Calculated properties

BeBa3N2O [P4/mmm, tetragonal] | r²SCAN | cell volume V (Z = 1): 144.8 Å³
samarium copper oxide (SmCuO3) [Pm-3m, cubic] | PET-OMat-S (machine-learned potential) | volume of the conventional unit cell (Z = 1): 55.38 Å³
barium calcium arsenide (BaCaAs2) [P-6m2, hexagonal] | PET-OMAD-S (machine-learned potential) | unit cell volume: 121.5 Å³ | number of formula units Z: 1
YGaN2 [P-4m2] | r²SCAN | conventional cell volume (Z = 1): 58.60 Å³
Au4Al [R-3m] | EAM (force field) (remark: doubtful: it relaxed to a cell whose proportions differ from the given one's by over 8%) | conventional cell volume (hexagonal axes): 255.2 Å³ | number of formula units Z: 3
NbMgLaBaO6 [R3, rhombohedral] | r²SCAN | volume of the unit cell (hexagonal axes, 30 atoms): 395.1 Å³
Hf3GeO8 [P2, monoclinic] | r²SCAN | volume of the conventional unit cell (Z = 1): 136.3 Å³
europium rhodium silicide (EuRhSi) [P4/nmm, tetragonal] | GGA-PBEsol | unit cell volume (6 atoms): 117.8 Å³
K5PuO6 [C2/m] | r2SCAN+U | cell volume (Z = 2): 427.2 Å³
Ge2ZrSnO6 [Pm, monoclinic] | HSE06 | cell volume (10 atoms): 139.8 Å³ | volume per atom: 13.98 Å³
Sr2InNbO6 [P21/c] | HSE06 | volume of the conventional unit cell (20 atoms): 266.8 Å³
radium calcium uranium oxide (Ra4CaU3O12) [C2/m, monoclinic] | r2SCAN+U | cell volume V: 700.8 Å³ | number of atoms in the cell: 40 | volume per atom: 17.52 Å³
yttrium aluminum indium iodide (Y2AlInI8) [P-1, triclinic] | LDA | cell volume (12 atoms): 458.8 Å³
intermetallic WMoPd4 [P4/mmm, tetragonal] | EAM (force field) | volume of the conventional unit cell: 95.62 Å³ | number of formula units Z: 1
zincblende AlP | GGA-PBEsol | unit-cell volume: 163.4 Å³ | number of formula units Z: 4
cesium gold oxide (CsAuO2) [Cmcm, orthorhombic] | r²SCAN | unit-cell volume (Z = 4): 394.9 Å³